{"formula": "TlScTi2S6 (thallium scandium titanium sulfide)", "sg": "Pmm2", "xc": "DFT (PBE)", "volume of the conventional unit cell (Z = 1) [Å³]": 223.9}
{"formula": "MnP2RbS7", "sg": "C2", "xc": "r²SCAN+rVV10", "volume of the conventional unit cell [Å³]": 525.4, "number of formula units Z": 2, "volume per atom [Å³]": 23.88}
{"formula": "Sc-Pt-Zn compound Sc3Pt2Zn9", "sg": "Immm", "xc": "r2SCAN meta-GGA", "volume of the unit cell [Å³]": 448.6, "number of atoms in the cell": 28}
{"formula": "NbAs", "sg": "I41md", "xc": "PET-OMat-S (machine-learned potential)", "volume of the unit cell (8 atoms) [Å³]": 142.9}
{"formula": "Nb-Pt-Al compound NbPt3Al2", "sg": "P4/mmm", "xc": "DFT (PBEsol)", "unit cell volume [Å³]": 88.55, "number of atoms in the cell": 6}
{"formula": "AgCd2AlO4 (silver cadmium aluminum oxide)", "sg": "I-42m", "xc": "DFT-LDA", "cell volume V [Å³]": 221.2, "number of atoms in the cell": 16}
{"formula": "RbCdFeF6", "sg": "Imma", "xc": "PBE+U", "volume of the conventional unit cell (Z = 4) [Å³]": 635.4, "volume per atom [Å³]": 17.65}
{"formula": "hydrogen chloride", "sg": "P6_3/m", "xc": "r²SCAN+rVV10", "cell volume V (Z = 6) [Å³]": 226.3, "volume per atom [Å³]": 18.86}
{"formula": "CaLa2O2 (calcium lanthanum oxide)", "sg": "I4/mmm", "xc": "MACE-MPA-0 (machine-learned potential)", "remark": "doubtful: it relaxed to a cell whose proportions differ from the given one's by over 8%", "volume of the conventional unit cell [Å³]": 288.7, "number of atoms in the cell": 10}
{"formula": "A15 Cr3Ga", "sg": "Pm-3n", "xc": "r²SCAN+rVV10", "unit-cell volume (Z = 2) [Å³]": 112.9}
{"formula": "B1 yttrium monophosphide", "xc": "r²SCAN+rVV10", "unit cell volume [Å³]": 181.9, "number of formula units Z": 4}
{"formula": "HgTe", "sg": "F-43m", "xc": "SCAN", "unit cell volume (8 atoms) [Å³]": 273.3}
{"formula": "Sr3BaO4 (strontium barium oxide)", "sg": "Pm-3m", "xc": "DFT (PBEsol)", "volume of the unit cell [Å³]": 143.1, "number of formula units Z": 1}
{"formula": "Cu4AlSi (copper aluminum silicide)", "sg": "Cmcm", "xc": "r2SCAN meta-GGA", "unit cell volume (24 atoms) [Å³]": 305.8, "volume per atom [Å³]": 12.74}
{"formula": "AsRu2SiY", "sg": "I4mm", "xc": "MACE-MPA-0 (machine-learned potential)", "volume of the conventional unit cell (Z = 2) [Å³]": 173.2}
{"formula": "Sc-Hf-Co compound ScHfCo4", "sg": "F-43m", "xc": "SCAN+rVV10", "cell volume V (Z = 4) [Å³]": 305.6, "volume per atom [Å³]": 12.73}
{"formula": "barium zinc oxide", "sg": "Pnma", "xc": "r2SCAN meta-GGA", "conventional cell volume [Å³]": 253.6, "number of formula units Z": 4, "volume per atom [Å³]": 15.85}
{"formula": "Ce-Pt-Al compound CePt4Al4", "sg": "P6_3/mmc", "xc": "r2SCAN meta-GGA", "volume of the conventional unit cell [Å³]": 318.4, "number of atoms in the cell": 18}
{"formula": "Sc2SnO (scandium tin oxide)", "sg": "Pnma", "xc": "r2SCAN meta-GGA", "conventional cell volume [Å³]": 311.4, "number of atoms in the cell": 16}
{"formula": "BeGa2P2Se", "sg": "Pmn2_1", "xc": "HSE06 hybrid DFT", "unit cell volume [Å³]": 232.4, "number of atoms in the cell": 12, "volume per atom [Å³]": 19.37}
{"formula": "Cd6S3Te2Se", "sg": "P31m", "xc": "revPBE+D3", "cell volume (Z = 1) [Å³]": 336.7, "volume per atom [Å³]": 28.06}
{"formula": "ClLaSe", "sg": "Pnma", "xc": "DFT (PBEsol)", "unit cell volume [Å³]": 291.5, "number of atoms in the cell": 12}
{"formula": "GaS", "sg": "Cmcm", "xc": "rev-vdW-DF2", "cell volume V [Å³]": 348.8, "number of atoms in the cell": 16, "volume per atom [Å³]": 21.80}
{"formula": "LiAg2DyCl6 (lithium silver dysprosium chloride)", "sg": "R3", "xc": "r²SCAN+rVV10", "unit-cell volume (hexagonal axes, 30 atoms) [Å³]": 698.1}